Computed values

## SnSiS4 (space group I-4)
PBEsol results
lowest optical phonon at the zone centre (negative if imaginary): 87.13 cm⁻¹
mean electronic relative permittivity: 5.929
mean lattice thermal conductivity at 300 K: 3.567 W/(m K)
lattice thermal conductivity across the c axis at 300 K: 3.136 W/(m K)
mean lattice thermal conductivity at 300 K with a single isotope of each element: 3.620 W/(m K)
long-wavelength refractive index (mean over directions): 2.435

## SrHPO3·H2O (space group P21/c)
r2SCAN+rVV10 results
hole density of states mass: 8.7 m_e
effective density of valence states at 300 K: 6.4e+20 per cm³
distance to the next valence band: 0.00 eV

## Fdd2 Ag2O3(010) on I-4 Cu2ZnSnS4(001)
r2SCAN+rVV10 with HSE06 band edges results
valence offset (film less substrate): -0.588 eV
conduction offset (film less substrate): -0.217 eV

## LaCu4Al2 (space group I4/mmm)
r²SCAN results
interband ε2 (3 eV): 15
interband ε2 (5 eV): 7.7

## Y-Pd-Sn compound YPd4Sn12 (space group Im-3)
r²SCAN results
mean Bader charge (Y): 1.63 e
mean Bader charge (Pd): -0.89 e
mean Bader charge (Sn): 0.16 e

## nickel copper nitride (Ni4CuN) (space group C2/c)
r²SCAN results
interband ε2 (0.5 eV): 84
interband ε2 (0.75 eV): 58
interband ε2 (1 eV): 41
interband ε2 (1.25 eV): 32
interband ε2 (1.5 eV): 26
interband ε2 (2 eV): 19

## V2O2BrCl (space group Pmm2)
HSE06 results
theoretical layer band gap: 2.80 eV

## barium niobium oxide (BaNb2O6) (space group Pbam), neutral O vacancy, site 4h at 0.2 0.54 0.5, O-rich
r²SCAN results
defect formation energy: 5.62 eV

## strontium yttrium selenide (SrY4Se5) (space group R-3m)
r2SCAN+rVV10 results
shear modulus: 36.6 GPa
Young's modulus: 94.7 GPa
Poisson ratio: 0.29
density: 5.63 g/cm³
hydrostatic bulk modulus: 76.0 GPa
universal anisotropy index: 3.3

## cesium lithium magnesium sulfide (CsLiMgS2) (space group C2/m), neutral Cs vacancy, 30-atom cell
r²SCAN results
mean outward shift of the defect site's first shell of neighbours: -0.023 Å
largest shift of a host atom: 0.308 Å

## VMo6 (space group R-3m), (10-11) surface, 7.5 Å film
r²SCAN results
mean distance to the nearest neighbour: 2.559 Å
distance between the film's outermost nuclei: 6.471 Å
shortest distance between two atoms: 2.452 Å

## Cu2HgSiTe4 (space group Pmn21)
Boltzmann equation in r2SCAN results
share of the lattice thermal conductivity that is tunnelling between modes at 300 K by the Boltzmann equation in r2SCAN: 3.99 %
ratio of the best direction's lattice thermal conductivity to the worst's at 300 K by the Boltzmann equation in r2SCAN: 1.39
lattice thermal conductivity in its worst direction at 300 K by the Boltzmann equation in r2SCAN: 1.77 W/(m K)
mean width of the phonons, as a share of their frequency, at 300 K by the Boltzmann equation in r2SCAN: 2.26 %
mean lattice thermal conductivity at 300 K by the Boltzmann equation in r2SCAN: 2.17 W/(m K)

## Nb-Co-Ru compound Nb6CoRu5 (space group C2/m), 99Ru Mössbauer resonance
r²SCAN results
mean isomer shift against Ru metal: 0.07 mm/s

## a-Al23.5Zr10.1Hf3.7O62.8
r2SCAN+rVV10 results
remark: a learned potential made the glass
harmonic heat capacity (500 K): 0.664 J/(g K)
harmonic heat capacity (600 K): 0.694 J/(g K)

## a-ZrO2, Na-on-Zr substitution, mean over sites, Fermi level at the valence band's top, against bcc Na and ω-Zr
r²SCAN results
remark: the same calculation in HSE06 failed its lab check; a learned potential made the glass
formation energy (charge -1): 10.40 eV
formation energy (charge -2): 11.78 eV
formation energy (charge -3): 12.72 eV

## C12H11N3O2 (space group P-1)
r2SCAN+rVV10 results
volume: 9.2 Å³/atom